tetragonal K₃CuO₂ (P4₁2₁2), temperature: 300 | r2SCAN+U | maximum directional κL at 300 K from the r2SCAN+U phonon Boltzmann transport equation: 0.97 W m⁻¹ K⁻¹ | κl,avg (300 K, isotopically pure, BTE, r²SCAN+U): 0.89 W m⁻¹ K⁻¹ | r2SCAN+U BTE 4ph share of heat-carrying phonon scattering at T = 300 K: 14.0 % | MFP above which phonons contribute half of κL at 300 K from the Boltzmann transport equation with r²SCAN+U: 11.5 nm | lattice thermal conductivity along the a axis at 300 K from the Boltzmann transport equation with r2SCAN+U: 0.97 W m⁻¹ K⁻¹ | b-axis κL at 300 K from the phonon BTE with r2SCAN+U: 0.97 W m⁻¹ K⁻¹